DFT results

Formula  Symmetry  Case  Functional  Surface electron affinity [eV]
AlSbO4 (100)  I4_1md  top layer O, then AlSbO2, from the bulk band edges  HSE  5.63
TlLuSe2 (10-14)  R-3m  top layer Se, then TlLu, from the bulk band edges  HSE  2.76